First-principles data

Calculations on CsCl-type lead(II) sulfide with PBEsol yield a cell volume (2 atoms) of 45.86 Å³.

With r²SCAN+D3(BJ), we obtain for orthorhombic CSe in #62 (remark: doubtful) a cell volume (8 atoms) of 217.6 Å³.

With optB88-vdW, we obtain for orthorhombic PbVO5SeF in #61 a cell volume of 1048 Å³ and a number of atoms in the cell of 72.

Calculations on germanium with LAK yield a cell volume (8 atoms) of 194.4 Å³ and a volume per atom of 24.30 Å³.